RuOs3Al8 in Immm, No. 71 was studied in PBEsol, where its mean coefficient of linear thermal expansion at room temperature equals 7.394 ppm/°C, its Gruneisen gamma at room temperature equals 1.686, its Cp(300 K) equals 260.3 J/(mol K) and its entropy at 298.15 K equals 272.8 J/(mol K).
Li8Sb3 in Immm, No. 71 was studied in a learned potential, harmonic, on a structure that the potential relaxed and DFT didn't, where its upper edge divided by lower edge of the lowest-frequency gap in the phonon spectrum computed with a machine-learning force field (1 without a gap) equals 1.31, its MLIP zero-point energy E_ZPE equals 42.6 meV/atom and its S_vib (298 K, MLIP) equals 309 J/(mol K).
Within PET-OMAD-S (machine-learned potential), L12 Pt3Sn in Pm-3m (at 6 GPa) is found to have a lowest zone-centre optic mode frequency (negative when imaginary) of 98.52 1/cm, a mean coefficient of linear thermal expansion at room temperature of 11.78 ppm/°C, a Gruneisen gamma at room temperature of 3.153, a Cp(300 K) of 100.04 J/(mol K) and an entropy at 298.15 K of 164.32 J/(mol K).
ordered Ba0.75Sr0.25Sn0.75Si0.25 in Amm2, No. 38 was studied in r2SCAN, harmonic, at constant volume, where its harmonic phonon specific heat Cph at 298 K using the r2SCAN functional equals 48.8 J/(mol K).